Calculated properties

Crystal  Symmetry  Functional  Remark  Result
orthorhombic Ge2 N2 O1  Cmc2_1, no. 36  PET-OMat-S (machine-learned potential)  -  unit cell volume (20 atoms) 285.9 Å³
orthorhombic Mn1 O2  Pmmn, no. 59  DFT-PBE  -  unit-cell volume 72.60 Å³; number of atoms in the cell 6
rhombohedral As2 B1 Ga1  R3m, no. 160  DFT-PBEsol  -  volume of the conventional unit cell (hexagonal axes, Z = 3) 216.0 Å³
ceria (CeO2)  Fm-3m, no. 225  DFT-PBEsol  -  cell volume 157.3 Å³; number of formula units Z 4
trigonal Co2 Cu1 Ti3  P-3m1, no. 164  DFT-PBEsol  -  unit cell volume (6 atoms) 78.34 Å³
orthorhombic Ag1 Bi3  Imm2, no. 44  r²SCAN+rVV10  -  cell volume V 230.1 Å³; number of formula units Z 2
trigonal Co2 Cu2 In3 Sb3  P3m1, no. 156  DFT (r2SCAN)  -  unit cell volume (10 atoms) 193.0 Å³
SrCu2O2  I41/amd  rigid-ion Morse (force field)  doubtful: it relaxed to a cell whose proportions differ from the given one's by over 8%  unit cell volume (20 atoms) 273.3 Å³; volume per atom 13.67 Å³
cubic Gd1 Rh2  Fd-3m, no. 227  DFT (LDA)  -  unit cell volume (24 atoms) 404.2 Å³
AlB4NP4  R3m  GFN1-xTB (tight binding)  -  unit cell volume (hexagonal axes, 30 atoms) 374.3 Å³
monoclinic Ca1 Cu2 Eu2 O6  C2/c, no. 15  DFT (r2SCAN)  -  volume of the unit cell 553.1 Å³; number of formula units Z 4; volume per atom 12.57 Å³
rhombohedral C2 Ta1 Ti3  R-3m, no. 166  r²SCAN+rVV10  -  cell volume (hexagonal axes, Z = 6) 477.7 Å³; volume per atom 13.27 Å³
CaH4O2BrCl  Imm2  MACE-MPA-0 (machine-learned potential)  -  volume of the unit cell (18 atoms) 334.8 Å³
Rb3P  P63/mmc  DFT (LDA)  -  cell volume V 294.0 Å³; number of atoms in the cell 8
monoclinic ordered Sn0.25Ge0.5Si0.25O2  P2/m, no. 10  DFT-PBEsol  -  volume of the conventional unit cell 116.1 Å³; number of atoms in the cell 12
La6MnZnN2  I4/mmm  DFT (LDA)  -  volume of the conventional unit cell 444.8 Å³; number of formula units Z 2